Computed values

amorphous Hf2Si2O5N2, W on Hf's site, mean over sites by HSE06 (remark: this method failed its lab check in oxides; a learned potential made the glass) => transition level above valence band (+2/+1) 2.00 eV, transition level below conduction band (+2/+1) 2.39 eV, transition level above valence band (+1/0) 2.75 eV, transition level below conduction band (+1/0) 1.64 eV, transition level above valence band (0/-1) 3.65 eV, transition level below conduction band (0/-1) 0.73 eV
Ag2In2TeSe3 [C2], Ag vacancy by DD-RSH-CAM => transition level above valence band (0/-1) 0.05 eV, transition level below conduction band (0/-1) 1.21 eV
Cu2HgSiSe2S2 [Fmm2], Si vacancy by HSE06 (remark: further charges may be stable) => transition level above valence band (+2/0) 0.49 eV, transition level below conduction band (+2/0) 0.82 eV, transition level above valence band (0/-2) 0.92 eV, transition level below conduction band (0/-2) 0.39 eV, transition level above valence band (-2/-3) 1.10 eV, transition level below conduction band (-2/-3) 0.22 eV
ScYSe<sub>3</sub> [C2/m], vacant yttrium site by r2SCAN+rVV10 with HSE06 band edges (remark: further charges may be stable) => transition level above valence band (+1/-1) 0.35 eV, transition level below conduction band (+1/-1) 1.09 eV, transition level above valence band (-1/-3) 0.76 eV, transition level below conduction band (-1/-3) 0.68 eV